## RbTlCdSe3 (Cc), pair: Cd Tl
a learned potential results
cost of the cheapest exchange of two atoms by a learned potential, in cells that it relaxed and DFT didn't: 0.30 eV
height of the lowest other order in the smallest cells, or in any if it lies clearly below the crystal, by a learned potential, in cells that it relaxed and DFT didn't: 7 meV per atom